First-principles data

tungstenite (WS₂) (P6₃/mmc), N–Nb defect pair (N_S–Nb_W) / HSE06 / association energy for N_S⁰ + Nb_W⁻¹ + h⁺ -> (N_S–Nb_W)⁰ (positive = bound): 0.20 eV / association energy for N_S⁰ + Nb_W⁻¹ -> (N_S–Nb_W)⁻¹ (positive = bound): -0.05 eV / association energy for N_S⁻¹ + Nb_W⁻¹ -> (N_S–Nb_W)⁻² (positive = bound): -0.62 eV